Simulation summary

Formula  Space group  System  Theory  Core-level shift excluding final-state screening [eV]
CaF₆NaV  No. 102  inner-shell 1s electrons of F atoms, reference: LiF, in space group 225  r2SCAN  4.14